DFT results

Pb4Zr3TiO12 (No. 107) was studied in DFT (r2SCAN), where its ε_elec from r2SCAN equals 5.62.

β-NaFeO2-type LiGaSe2 was studied in DFT (r2SCAN), where its ε_elec from r2SCAN equals 5.28.